DFT results

PET-MAD-S 1.6+D3(BJ) (machine-learned potential) run on ReSTe (P1̄, triclinic), free-standing 2D crystal, 2 layers finished: cleavage energy = 0.35 J/m²